First-principles data

Task: estimate the DFT (PBEsol) result for tetragonal RuAl2 in I4/mmm, No. 139.
Answer: cell volume V (Z = 2) 82.42 Å³

Task: estimate the r2SCAN meta-GGA result for Bi2O2(SeO3) in Cc.
Answer: volume of the conventional unit cell 467.8 Å³ and number of atoms in the cell 32

Q: What does N12 give for La2Se3S in Imm2?
A: The volume of the conventional unit cell is 336.5 Å³ and the number of atoms in the cell is 12.

Q: What does DFT (PBE) give for rhombohedral Li4PdCdGa2 in R3m, No. 160?
A: The volume of the unit cell (hexagonal axes) is 374.1 Å³ and the number of atoms in the cell is 24.

Task: estimate the r2SCAN meta-GGA result for fluorite-type cobalt disilicide in Fm-3m, No. 225.
Answer: unit-cell volume (Z = 4) 150.1 Å³

Task: estimate the rigid-ion Morse (force field) result for orthorhombic Zr3GeO8 in Cmmm, No. 65.
Answer: cell volume V 285.6 Å³ and number of atoms in the cell 24

Task: estimate the r2SCAN meta-GGA result for rhombohedral Ho3Cd8 in R-3m, No. 166.
Answer: unit cell volume (hexagonal axes, Z = 3) 766.9 Å³

Q: What does r2SCAN meta-GGA give for Ba2LaBiNi2Ru2O12 in R-3?
A: The conventional cell volume (hexagonal axes, Z = 6) is 1501 Å³.

Q: What does DFT (PBEsol) give for tetragonal CdZnTe2 in P-4m2, No. 115?
A: The unit cell volume is 123.7 Å³, the number of formula units Z is 1 and the volume per atom is 30.92 Å³.

Q: What does r2SCAN+D4 give for monoclinic NH4PBr4 in C2/m, No. 12?
A: The conventional cell volume is 917.2 Å³ and the number of atoms in the cell is 40.

Task: estimate the r2SCAN+rVV10 result for monoclinic La6AuAs5 in C2/m, No. 12.
Answer: volume of the conventional unit cell (Z = 2) 705.4 Å³

Task: estimate the PET-OMAD-S (machine-learned potential) result for ZrPd2In in P63/mmc.
Answer: volume of the unit cell 145.4 Å³ and number of formula units Z 2

Task: estimate the r2SCAN meta-GGA result for tetragonal Ba2LaSbO6 in P4/mmm, No. 123.
Answer: unit cell volume (Z = 1) 168.0 Å³

Q: What does DFT (PBEsol) give for orthorhombic TaWMo in Fmm2, No. 42?
A: The cell volume V (Z = 4) is 193.6 Å³.

Q: What does DFT (PBEsol) give for Zr6IrBiSb in P-6?
A: The volume of the conventional unit cell (Z = 1) is 194.4 Å³.

Q: What does r2SCAN meta-GGA give for hexagonal Mg2Fe3Ni9P7 in P-6, No. 174?
A: The unit cell volume (21 atoms) is 245.5 Å³ and the volume per atom is 11.69 Å³.

Task: estimate the BLYP result for tetragonal AgCu in I41/amd, No. 141.
Answer: volume of the conventional unit cell (Z = 4) 128.1 Å³ and volume per atom 16.01 Å³

Q: What does DFT-LDA give for tetragonal Mg2PbSe4 in I-42m, No. 121?
A: The cell volume V is 377.4 Å³, the number of formula units Z is 2 and the volume per atom is 26.96 Å³.

Q: What does r2SCAN meta-GGA give for cubic SrAgAl in P213, No. 198?
A: The cell volume V is 328.7 Å³ and the number of formula units Z is 4.

Task: estimate the r2SCAN meta-GGA result for tetragonal MgBe2B2C in I4/mmm, No. 139.
Answer: volume of the unit cell (12 atoms) 111.6 Å³ and volume per atom 9.300 Å³

Task: estimate the r2SCAN meta-GGA result for tetragonal Ti4PdBi2 in I4/mcm, No. 140.
Answer: unit-cell volume (Z = 4) 574.0 Å³

Q: What does rigid-ion Morse (force field) give for orthorhombic ordered Ba0.5Sr0.5ZrO3 in Imm2, No. 44?
A: The unit cell volume is 290.5 Å³ and the number of atoms in the cell is 20.

Task: estimate the HSE06 hybrid DFT result for trigonal Mg3La3Cu3As5P in P31m, No. 157.
Answer: cell volume V (Z = 1) 331.7 Å³

Q: What does HSE06 hybrid DFT give for cubic LiBa4Bi3O12 in Im-3m, No. 229?
A: The unit cell volume is 610.3 Å³, the number of formula units Z is 2 and the volume per atom is 15.26 Å³.

Q: What does r2SCAN meta-GGA give for trigonal TlSc2PS2 in P-3m1, No. 164?
A: The conventional cell volume (6 atoms) is 130.6 Å³.

Task: estimate the DFT-LDA result for tetragonal Cu2TlS2 in I4/mmm, No. 139.
Answer: volume of the conventional unit cell 177.2 Å³, number of formula units Z 2 and volume per atom 17.72 Å³

Q: What does DFT (PBEsol) give for orthorhombic PdPt7Sn in Imm2, No. 44?
A: The unit cell volume is 277.0 Å³ and the number of formula units Z is 2.

Task: estimate the DFT (PBEsol) result for tetragonal Au2ScAsSe4 in I-4, No. 82.
Answer: cell volume 421.5 Å³ and number of atoms in the cell 16

Task: estimate the DFT (PBEsol) result for cubic MoCr4In in F-43m, No. 216.
Answer: unit cell volume 316.3 Å³ and number of atoms in the cell 24

Q: What does DFT (PBEsol) give for rutile hafnium dioxide in P42/mnm, No. 136?
A: The unit-cell volume is 73.93 Å³ and the number of formula units Z is 2.

Q: What does DFT (PBEsol) give for rhombohedral CaRhF6 in R-3, No. 148?
A: The unit-cell volume (hexagonal axes) is 370.7 Å³, the number of atoms in the cell is 24 and the volume per atom is 15.44 Å³.

Task: estimate the r2SCAN+SOC result for tetragonal ordered GeS0.2Se0.4Te0.4 in I4mm, No. 107.
Answer: unit cell volume (20 atoms) 488.5 Å³ and volume per atom 24.43 Å³